Formula; Symmetry; Method; Remark; Result
CaMn₄Si₄Tm₃; No. 99; r²SCAN; -; "unit cell volume (12 atoms) 227.0 Å³; volume per atom 18.92 Å³"
Ca₂Cu₃Mg; No. 194; PBEsol; -; "unit cell volume 225.5 Å³; number of formula units Z 2; volume per atom 18.79 Å³"
Y3MnAl3Ge2; P-62m; r²SCAN; doubtful; "unit-cell volume 177.5 Å³; number of atoms in the cell 9"
CuIr₃Sr₂; No. 166; PET-OMat-S (machine-learned potential); -; "cell volume V (hexagonal axes) 343.7 Å³; number of formula units Z 3"
Al₄CeCo; No. 51; r²SCAN; -; "unit cell volume 210.1 Å³; number of formula units Z 2"
chromium selenide bromide; No. 59; r²SCAN+rVV10; -; cell volume (Z = 2) 141.7 Å³
LaCeH2Cl4; P-6m2; r²SCAN+rVV10; -; cell volume V (8 atoms) 178.1 Å³
O₈S₃Zn₃; No. 5; r²SCAN; -; "conventional cell volume (28 atoms) 407.1 Å³; volume per atom 14.54 Å³"
YSc3InN5; Cm; LDA; -; unit cell volume (20 atoms) 236.6 Å³
Zn2MoO4(SeO3); P21; PBE+U; -; "unit cell volume (Z = 2) 333.1 Å³; volume per atom 15.14 Å³"
BaSrAl4Se4Te4; C222; HSE06; -; "volume of the unit cell 889.3 Å³; number of formula units Z 2"
D022 titanium trialuminide; No. 139; LDA; -; "cell volume V 121.2 Å³; number of formula units Z 2"
dipotassium monosulfide; No. 225; PET-OMAD-S (machine-learned potential); -; "unit-cell volume 394.6 Å³; number of formula units Z 4"
Pt₃Ti₅; No. 123; MACE-MPA-0 (machine-learned potential); doubtful: it relaxed to a cell whose proportions differ from the given one's by over 8%; "volume of the unit cell 128.0 Å³; number of atoms in the cell 8"
NiNb2O6; P-1; PET-OMat-S (machine-learned potential); -; cell volume (27 atoms) 351.9 Å³
Ba2Ir2CoRhB4; C222; MACE-MPA-0 (machine-learned potential); -; "unit cell volume 355.6 Å³; number of atoms in the cell 20; volume per atom 17.78 Å³"
GaSiN2; P63/mmc; PET-OMat-S (machine-learned potential); -; "unit cell volume 93.83 Å³; number of atoms in the cell 8"
B20 cobalt monosilicide; No. 198; revPBE; -; "cell volume 88.76 Å³; number of formula units Z 4"
Ba₄InZn₂; No. 166; PBEsol; -; "cell volume V (hexagonal axes, Z = 3) 792.3 Å³; volume per atom 37.73 Å³"
CdSe₃Zn₂; No. 9; Stillinger-Weber (force field); -; unit-cell volume (Z = 4) 583.3 Å³
MgRh2Pt8; C2/m; r²SCAN; -; "unit cell volume 329.6 Å³; number of formula units Z 2"
Al₂In₃P₂Sb₃; No. 160; PBEsol; -; "unit-cell volume (hexagonal axes) 854.6 Å³; number of formula units Z 3"
CsF₆GeK; No. 5; r²SCAN; -; "volume of the conventional unit cell (Z = 2) 376.6 Å³; volume per atom 20.92 Å³"
Mo₃RaSb₃; No. 176; r²SCAN; -; "unit cell volume 387.1 Å³; number of formula units Z 2; volume per atom 27.65 Å³"
MnNbTa; No. 74; r²SCAN+rVV10; -; "unit-cell volume 192.4 Å³; number of formula units Z 4"
Fr2TiF5; Pmmm; r²SCAN+U; -; cell volume (Z = 1) 189.4 Å³
AgPdV; No. 15; PET-OMat-S (machine-learned potential); -; "unit cell volume 182.3 Å³; number of formula units Z 4; volume per atom 15.19 Å³"
Al₃AsGaP₃; No. 25; r²SCAN; -; "cell volume 168.0 Å³; number of formula units Z 1"
BeHSbSr; No. 156; r²SCAN+rVV10; -; cell volume V (4 atoms) 75.68 Å³
YRhPtIn; F-43m; r²SCAN; -; "cell volume V 298.2 Å³; number of atoms in the cell 16"
Co₅Hf₄Zr; No. 123; MACE-MPA-0 (machine-learned potential); -; "cell volume V 157.4 Å³; number of atoms in the cell 10"
FLi₇N₂; No. 63; r²SCAN; -; "cell volume V 428.4 Å³; number of atoms in the cell 40"